Calculated properties

[LAK] Pb6Se5Te in C2/m, #12, neutral Se vacancy (site 1 of 3), 36-atom cell, from the pure elements (remark: doubtful: it includes the strain energy of another functional's geometry): E_form = 2.40 eV